DFT (r2SCAN) predicts that Sr<sub>3</sub>Sn<sub>2</sub>O<sub>7</sub> in I4/mmm has a mean electron mass of 0.35 electron masses.
HSE06+D3 predicts that monoclinic ferrocene (C<sub>10</sub>H<sub>10</sub>Fe) (at p = 3 GPa) has a mean electron mass of 2.95 electron masses.
DFT (r2SCAN) predicts that NaAg<sub>2</sub>RhF<sub>6</sub> in R-3 has a mean electron mass of 0.57 electron masses.
r²SCAN+U predicts that LiMn(PO<sub>4</sub>)(OH) in P-1 has a mean electron mass of 2.10 electron masses.
r²SCAN+rVV10 gives K<sub>2</sub>Pb<sub>3</sub>Cl<sub>8</sub> in C2/m a mean electron mass of 0.65 electron masses.
r²SCAN+rVV10 gives C<sub>16</sub>H<sub>12</sub>BClN<sub>2</sub> in P2<sub>1</sub> a mean electron mass of 4.10 electron masses.
DFT (r2SCAN) predicts that Ag2MnGeS4 in I-42m has a mean electron mass of 0.34 electron masses.
r²SCAN+rVV10 gives C<sub>13</sub>H<sub>12</sub>Br<sub>2</sub>N<sub>4</sub>OZn in P-1 a mean electron mass of 5.30 electron masses.
r²SCAN+rVV10 predicts that Ba<sub>2</sub>InAsSe<sub>5</sub> in Cmc2<sub>1</sub> has a mean electron mass of 0.63 electron masses.
r²SCAN+rVV10 gives Cs<sub>3</sub>Ca<sub>2</sub>PuCl<sub>9</sub> in P-3m1 a mean electron mass of 2.60 electron masses.
r²SCAN+rVV10 gives Ba2TeBr2 in P-3m1 a mean electron mass of 0.57 electron masses.
r²SCAN+rVV10 predicts that BaAu2F12 in P-4m2 has a mean electron mass of 1.60 electron masses.
HSE06 + SOC gives tellurobismuthite (Bi<sub>2</sub>Te<sub>3</sub>) a mean electron mass of 0.16 electron masses. In the lab, it shows an electron mass of 0.58 m_e (tetradymite, density-of-states).
DFT (LDA) predicts that Al<sub>2</sub>Se<sub>5</sub> in C2/m (at p = 4.5 GPa) has a mean electron mass of 0.20 electron masses.
r²SCAN+rVV10 gives C8H12BGaIN4S2 in C2/m a mean electron mass of 1.10 electron masses.
r²SCAN+U gives CaV(PO<sub>4</sub>)<sub>2</sub> in C2/m a mean electron mass of 8.70 electron masses.